According to r²SCAN, RaPbGe (No. 62) has a volume of the conventional unit cell of 890.4 Å³ and a number of formula units Z of 8.
According to r²SCAN, ScNi2B2C (Cmcm) has a cell volume V of 244.6 Å³ and a number of formula units Z of 4.
According to r²SCAN+rVV10, LaAgSnSe3 (No. 63) has a cell volume V of 631.9 Å³ and a number of formula units Z of 4.
According to r²SCAN, Cd5ZnO6 (No. 187) has a cell volume (Z = 1) of 179.0 Å³.
According to PET-OMat-S (machine-learned potential), HfWVC2 (R3m) has a conventional cell volume (hexagonal axes, Z = 3) of 181.7 Å³ and a volume per atom of 12.12 Å³.
According to GFN1-xTB (tight binding), Ga3Al2PAs4 (Cm) has a volume of the conventional unit cell (20 atoms) of 455.0 Å³.
According to r²SCAN, GaHf2TaO8 (No. 44) has a unit-cell volume (Z = 2) of 281.5 Å³ and a volume per atom of 11.73 Å³.
At the PBE level, Al3Ni (Pm-3m) shows a conventional cell volume of 56.95 Å³ and a number of formula units Z of 1.
According to PBEsol, AuInSn4 (No. 119) has a unit cell volume of 300.9 Å³ and a number of formula units Z of 2.
At the r²SCAN+rVV10 level, Zr3TiPb2O4 (No. 38) shows a unit cell volume of 319.7 Å³ and a number of formula units Z of 2.
According to revPBE, Co3PbN (No. 221) (remark: doubtful) has a volume of the conventional unit cell of 62.23 Å³, a number of atoms in the cell of 5 and a volume per atom of 12.45 Å³.
At the r²SCAN+rVV10 level, HgCdSe2 (I-42d) shows a conventional cell volume of 459.0 Å³ and a number of formula units Z of 4.
According to r²SCAN, NbCo4Sb2Te2 (No. 84) has a conventional cell volume (18 atoms) of 354.4 Å³.
According to PBEsol, Ta2FeZn3 (No. 166) (remark: not the ground state) has a cell volume (hexagonal axes) of 249.9 Å³ and a number of formula units Z of 3.
At the PBE level, Mn6ZnGaC2 (No. 225) shows a unit cell volume (40 atoms) of 451.6 Å³.
At the r²SCAN level, Y6Si2SeS3 (C2/m) shows a cell volume of 554.9 Å³ and a number of formula units Z of 2.
According to PBEsol, Co2NiIn2 (No. 160) has a cell volume (hexagonal axes, 15 atoms) of 213.0 Å³ and a volume per atom of 14.20 Å³.
At the PET-OMAD-S+D3(BJ) (machine-learned potential) level, RbBr (rubidium bromide) (No. 160) shows a unit cell volume (hexagonal axes) of 451.1 Å³ and a number of formula units Z of 6.
According to r²SCAN, Sc3Sb2Se (No. 71) has a unit cell volume of 285.4 Å³ and a number of formula units Z of 2.
At the PBE level, hexagonal lanthanum oxysulfide shows a unit cell volume (Z = 1) of 99.55 Å³.
At the LDA level, SnGeTe3 (No. 46) shows a cell volume V of 613.9 Å³, a number of atoms in the cell of 20 and a volume per atom of 30.69 Å³.
At the MACE-MPA-0 (machine-learned potential) level, BaCd3Se4 (P63/mmc) shows a volume of the conventional unit cell (16 atoms) of 426.2 Å³ and a volume per atom of 26.64 Å³.
At the r²SCAN+SOC level, MgZnGe (No. 194) shows a unit cell volume (6 atoms) of 111.7 Å³.
According to r²SCAN, LaB2N3 (No. 8) has a unit-cell volume of 136.4 Å³, a number of formula units Z of 2 and a volume per atom of 11.37 Å³.